Ca4OI6 in P63mc was studied in r²SCAN+rVV10, where its net moment m per formula unit equals 0.00 μ_B. MgReH₉ (magnesium rhenium hydride) in No. 174 was studied in r2SCAN, where its total magnetic moment per formula unit equals 0.00 μB.